Simulation summary

Within PBEsol, SrLaMnAlO6 (space group #216) is found to have a unit-cell volume (Z = 4) of 430.0 Å³. Within r2SCAN, Mn2Fe5Al (space group #139) is found to have a unit-cell volume of 199.0 Å³, a number of atoms in the cell of 16 and a volume per atom of 12.44 Å³. PbPo (space group Fm-3m) was studied in r²SCAN+rVV10, where its unit-cell volume equals 289.8 Å³ and its number of formula units Z equals 4. Au2Cu2InAg (space group #107) was studied in PBE, where its unit-cell volume equals 216.9 Å³ and its number of atoms in the cell equals 12. Within SevenNet-l3i5 (machine-learned potential), monoclinic BaBiO3 (space group #12) is found to have a unit-cell volume (Z = 4) of 344.7 Å³. KLaHf2O6 (space group #123) was studied in r2SCAN, where its unit-cell volume equals 137.0 Å³ and its number of formula units Z equals 1. Within TPSS, Ga2AlSbAs2 (space group #119) is found to have a unit-cell volume of 302.1 Å³ and a number of atoms in the cell of 12. Within BEEF-vdW, Ta3VO10 (space group P1) is found to have a unit-cell volume (14 atoms) of 168.6 Å³. Within r²SCAN+U, BaCeYb2O5 (space group #36) is found to have a unit-cell volume (Z = 4) of 578.9 Å³. La3Rh2Ga3 (space group #189) was studied in HSE06, where its unit-cell volume equals 186.7 Å³ and its number of atoms in the cell equals 8. V8Ir (space group #139) was studied in TM, where its unit-cell volume equals 238.7 Å³ and its number of formula units Z equals 2. MnFe2Co (space group #139) was studied in r2SCAN, where its unit-cell volume (Z = 2) equals 93.92 Å³. Ag2HgSiOTe3 (space group Cm) was studied in HSE06, where its unit-cell volume equals 460.6 Å³ and its number of atoms in the cell equals 16. Within r2SCAN, CsRb2KH4 (space group P4/mmm) is found to have a unit-cell volume of 221.9 Å³ and a number of formula units Z of 1. Within PET-OMat-S (machine-learned potential), CrMoCN (space group P-6m2) is found to have a unit-cell volume (Z = 2) of 73.78 Å³ and a volume per atom of 9.223 Å³. Within r2SCAN, ZnRuO4 (space group #65) is found to have a unit-cell volume (Z = 2) of 126.7 Å³. Ga7P2N4Sb (space group #160) was studied in PBEsol, where its unit-cell volume (hexagonal axes) equals 659.0 Å³, its number of atoms in the cell equals 42 and its volume per atom equals 15.69 Å³. Within HSE06, Rb6Na2Au4BiSb3 (space group #8) is found to have a unit-cell volume of 1151 Å³ and a number of atoms in the cell of 32. Within PBEsol, Sr2Ag2CoO2Se2 (space group #139) is found to have a unit-cell volume (Z = 2) of 312.7 Å³ and a volume per atom of 17.37 Å³. Within r2SCAN, Zr4OsRu3Fe4Sn4 (space group P-43m) is found to have a unit-cell volume of 253.9 Å³ and a number of formula units Z of 1. Within r2SCAN, Ti5Ni2 (space group #15) is found to have a unit-cell volume of 427.8 Å³ and a number of formula units Z of 4. CdAl2 (space group Immm) was studied in PBEsol, where its unit-cell volume (Z = 2) equals 109.9 Å³. Within r2SCAN, ScGaAl2O6 (space group Pna21) is found to have a unit-cell volume (Z = 4) of 410.8 Å³ and a volume per atom of 10.27 Å³. Be3P2 (space group #113) was studied in r²SCAN+rVV10, where its unit-cell volume (10 atoms) equals 126.9 Å³ and its volume per atom equals 12.69 Å³.